Calculated properties

Calculations on orthorhombic In2SeBr2Cl2 (No. 69) with r2SCAN+SOC yield a volume of the unit cell of 914.8 Å³ and a number of atoms in the cell of 28.
With WC, we obtain for orthorhombic Ti3Zn (No. 25) a volume of the unit cell (4 atoms) of 63.76 Å³ and a volume per atom of 15.94 Å³.
Calculations on hexagonal YCuSi (No. 187) with PBEsol (remark: doubtful: it relaxed to a cell whose proportions differ from the given one's by over 8%) yield a volume of the unit cell (3 atoms) of 53.93 Å³ and a volume per atom of 17.98 Å³.
With r²SCAN, we obtain for hexagonal HfNi6Si4 (No. 187) a volume of the unit cell (11 atoms) of 131.4 Å³.
Calculations on trigonal PdNi2InSb (No. 156) with r2SCAN+rVV10 yield a volume of the unit cell of 80.77 Å³ and a number of atoms in the cell of 5.
Calculations on hexagonal boron nitride (No. 186) with r2SCAN+rVV10 yield a volume of the unit cell (8 atoms) of 46.96 Å³.
Calculations on BiSe (I4/mmm) with vdW-DF3-opt2 yield a volume of the unit cell of 241.0 Å³ and a number of atoms in the cell of 8.
Calculations on cubic europium hexaboride (No. 221) with PBEsol yield a volume of the unit cell of 70.22 Å³ and a number of atoms in the cell of 7.
With PBEsol, we obtain for orthorhombic Hg4ZnSe4Te (No. 44) a volume of the unit cell of 571.6 Å³, a number of formula units Z of 2 and a volume per atom of 28.58 Å³.
With MACE-MPA-0 (machine-learned potential), we obtain for TaSnSi4CGe5 (R3) a volume of the unit cell (hexagonal axes) of 687.5 Å³ and a number of atoms in the cell of 36.
Calculations on monoclinic Ni2Pd2GeSi3 (No. 6) with PBEsol yield a volume of the unit cell of 108.6 Å³ and a number of formula units Z of 1.
With vdW-DF3-opt2, we obtain for orthorhombic ZnSbI (No. 63) a volume of the unit cell (Z = 4) of 404.4 Å³ and a volume per atom of 33.70 Å³.